crystal & space group & theory & rigidity modulus [GPa] & Young modulus [GPa] & Poisson ratio & density ρ [g/cm3] & K [GPa] & Ranganathan–Ostoja-Starzewski anisotropy index \\
\hline
ZnSbAsO6 & P-31c & r2SCAN & 67.2 & 176 & 0.31 & 6.14 & 144 & 1.1 \\
Ti$_2$CuAu & P4mm & r2SCAN & 70.0 & 182 & 0.30 & 9.56 & 152 & 0.79 \\